Simulation summary

1. Hf2ScCaN4 (space group Imma): r²SCAN energy above hull 27 meV/atom, cohesive energy 6.69 eV/atom, states at Fermi level 0.15 per eV per atom, unenhanced Sommerfeld coefficient 2.80 mJ/(mol K²), density 8.51 g/cm³, formation energy with spin-orbit coupling -1.935 eV/atom